First-principles data

W$_3$Ge$_4$ (tungsten germanide) (space group I4/mmm)
functional: SevenNet-0 (machine-learned potential)
unit cell volume (14 atoms): 220.4 Å³

ZnCd$_3$O$_4$ (zinc cadmium oxide) (space group P-43m)
functional: r2SCAN+rVV10
unit cell volume: 118.9 Å³
number of formula units Z: 1
volume per atom: 14.86 Å³

FeGaCl$_3$ (iron gallium chloride) (space group P-1)
functional: r2SCAN+U+rVV10
unit cell volume (10 atoms): 227.2 Å³

YSi3 (space group I4/mmm)
functional: HSE
unit cell volume (Z = 8): 560.2 Å³
volume per atom: 17.51 Å³

In$_3$AlP$_4$ (indium aluminum phosphide) (space group R3m)
functional: GGA-PBEsol
unit cell volume (hexagonal axes): 578.1 Å³
number of formula units Z: 3

SnSi$_2$CGe$_2$ (space group Imm2)
functional: PET-MAD-S 1.6 (machine-learned potential)
unit cell volume (12 atoms): 228.2 Å³

intermetallic KAl$_6$ (space group Pm-3m)
functional: HSE
unit cell volume: 243.3 Å³
number of formula units Z: 1
volume per atom: 34.75 Å³

intermetallic FeCo$_5$Ga$_4$ (space group P4/mmm)
functional: r²SCAN
unit cell volume: 116.4 Å³
number of formula units Z: 1

TaNb$_2$CN$_2$ (space group P-6m2)
functional: MACE-MPA-0 (machine-learned potential)
unit cell volume (Z = 1): 66.49 Å³

ordered Sn$_{2.5}$Ge$_{1.5}$C (space group Cm)
functional: r²SCAN
unit cell volume: 459.3 Å³
number of atoms in the cell: 20
volume per atom: 22.96 Å³

pyrochlore Bi$_2$Os$_2$O$_7$
functional: GGA-PBEsol
unit cell volume: 1100 Å³
number of atoms in the cell: 88
volume per atom: 12.50 Å³

ordered CaDyTiTa$_{0.5}$Nb$_{0.5}$O$_4$N$_2$ (space group P1)
functional: r²SCAN
unit cell volume (20 atoms): 237.0 Å³

FeB-type YPt (space group Pnma)
functional: DFT-LDA
unit cell volume (8 atoms): 166.8 Å³

intermetallic Ta$_6$Fe$_5$Rh (space group Immm)
functional: r²SCAN
unit cell volume: 352.6 Å³
number of atoms in the cell: 24

Al$_2$Se$_3$ (aluminum selenide) (space group P6$_1$)
functional: HSEsol
unit cell volume (30 atoms): 738.9 Å³
volume per atom: 24.63 Å³

RbYTe$_2$ (rubidium yttrium telluride) (space group P6$_3$/mmc)
functional: GGA-PBE
unit cell volume (8 atoms): 305.0 Å³

GeS (space group Fm-3m)
functional: rVV10
unit cell volume (Z = 4): 167.0 Å³
volume per atom: 20.88 Å³

InN (indium nitride) (space group P6$_3$/mmc)
functional: GGA-PBEsol
unit cell volume (4 atoms): 51.75 Å³

tetragonal Ba$_2$YTaO$_6$
functional: GGA-PBEsol
unit cell volume: 296.0 Å³
number of atoms in the cell: 20

TaW$_4$H (tantalum tungsten hydride) (space group Cmcm)
functional: r2SCAN+D4
unit cell volume: 335.8 Å³
number of formula units Z: 4
volume per atom: 13.99 Å³

Rb$_2$Na$_4$Ni$_2$O$_5$ (rubidium sodium nickel oxide) (space group P4$_2$/mnm)
functional: PBE+U
unit cell volume (26 atoms): 434.2 Å³

Ag$_{12}$AuSb$_3$ (silver gold antimonide) (space group Fmm2)
functional: GGA-PBEsol
unit cell volume: 1158 Å³
number of atoms in the cell: 64

K$_3$MoO$_5$ (potassium molybdenum oxide) (space group P-3m1)
functional: r2SCAN+U
unit cell volume (Z = 2): 352.6 Å³

Re2AgGa (space group P4/mmm)
functional: GGA-PBEsol
unit cell volume (4 atoms): 58.84 Å³